Calculated properties

Crystal	Symmetry	System	Functional	Remark	Highest zone-center phonon frequency [cm⁻¹]
NiO₆RhTe	P4₂nm, No. 102	-	r2SCAN+U	without LO-TO splitting	735
ordered BeS₀.₂Te₀.₈	R3m, No. 160	(101̄0) biaxial strain, ε = +2%	GFN1-xTB (tight binding)	without LO-TO splitting	643
Ba₃OSi	Imma, No. 74	-	r2SCAN+rVV10	has imaginary modes; without LO-TO splitting	318
Cu₂HgPbS₄	I4̄2m, No. 121	(001) biaxial strain, ε = +2%	WC	without LO-TO splitting	297
AlCuSc₂	P4/mmm, No. 123	-	DFT (PBEsol)	without LO-TO splitting	284
Mn5CoZn4	P4/mmm	-	DFT (PBEsol)	without LO-TO splitting	276
2H-Te₂W	P6₃/mmc, No. 194	-	rVV10	without LO-TO splitting	231
Cs₄IrO₄	C2/m, No. 12	-	DFT (PBEsol)	without LO-TO splitting	687
MoSSe₃Ti	P3m1, No. 156	under biaxial strain of +1.6% in the (0001) plane, other dimensions fixed	r2SCAN+D3(BJ)	without LO-TO splitting	376
AlF₆Sb	R3̄, No. 148	-	DFT (r2SCAN)	without LO-TO splitting	595
Cd₂CuPt₃	P3̄m1, No. 164	-	hybrid DFT (HSE06)	without LO-TO splitting	226
BrH₃Si	Cmc2₁, No. 36	at 4 GPa	DFT-LDA	doubtful: it relaxed to a cell whose proportions differ from the given one's by over 8%; without LO-TO splitting	2261